With PBEsol, we obtain for D022 VPt3 [I4/mmm] a net magnetic moment of 0.50 μB per formula unit.
With r2SCAN+rVV10, we obtain for WTeO6 [P21/c] a magnetic moment of 0.00 μB/formula unit.
Calculations on cubic SnRhCoZr [F-43m] with r²SCAN yield a magnetic moment per formula unit of 2.0 μB.
Calculations on triclinic Nb6AlSc4MnO24 [P-1] with r²SCAN yield a magnetic moment of 0.00 μB/formula unit.
With r²SCAN, we obtain for rhombohedral Cu2NiCo2 [R-3m] (remark: other calculations of this phase find no net moment) a M_tot per f.u. of 4.19 Bohr magnetons.
With r²SCAN, we obtain for ZrAl3-type InPd3 [I4/mmm] a total magnetic moment of 0.00 μB/formula unit.
With PBE+U, we obtain for AgMnVO5 [Pmn21] (remark: another spin order may be lower) a net moment per formula unit of 3.03 μB.
Calculations on trigonal Nb9PdS16 [P-3m1] with r²SCAN (remark: the magnetic order is undecided) yield a total spin moment of 0.00 μB per formula unit.
Calculations on rhombohedral ZnPrBaSbO6 [R3] with r²SCAN (remark: 4f moments left out) yield a net magnetic moment of 0.00 μB per formula unit.
Calculations on Mg(BF4)I [Cm] with r²SCAN yield a total magnetic moment of 0.00 μB/formula unit.
With r²SCAN, we obtain for tetragonal NbLi2KS4 [I-42m] a magnetic moment per formula unit of 0.00 μB.
With r²SCAN, we obtain for orthorhombic AuRhNiSc [Pmmm] a magnetic moment of 0.57 μB/formula unit.
With OFR2, we obtain for tetragonal Al2Rh4MnCr [P4/mmm] (remark: other calculations of this phase find no net moment) a magnetic moment of 7.06 μB/formula unit.
Calculations on Th2Ta2C3 [C2/m] with PBEsol yield a magnetic moment of 0.00 μB/formula unit.
With r²SCAN, we obtain for tetragonal FeRe4Si3 [I4/mcm] (remark: another spin order may be lower) a magnetic moment of 2.06 μB/formula unit.
Calculations on CaY2ThO6 [P-3m1] with HSE06 yield a total magnetic moment of 0.00 μB per formula unit.